## NiZnHf [I4mm, No. 107]
r²SCAN+rVV10 results
cell volume: 89.07 Å³
number of atoms in the cell: 6

## Ti₃NbO₈ [C2/m, No. 12]
GGA-PBEsol results
cell volume: 257.0 Å³
number of formula units Z: 2

## stannic sulfide [I-42d, No. 122]
PBE+D3 results
cell volume: 328.9 Å³
number of formula units Z: 4

## KWO3F [P321]
r²SCAN results
cell volume (Z = 6): 558.0 Å³

## TaNa₂PN₄ [I-4, No. 82]
r²SCAN results
cell volume (Z = 2): 216.2 Å³
volume per atom: 13.51 Å³

## ZnNiZrSi₂ [I-4m2, No. 119]
r²SCAN+rVV10 results
cell volume (Z = 2): 142.2 Å³

## calcium pernitride [I4/mmm, No. 139]
GGA-PBEsol results
cell volume: 74.16 Å³
number of atoms in the cell: 6

## MoLiF₆ [Fm-3m, No. 225]
GGA-PBE results
cell volume (32 atoms): 494.4 Å³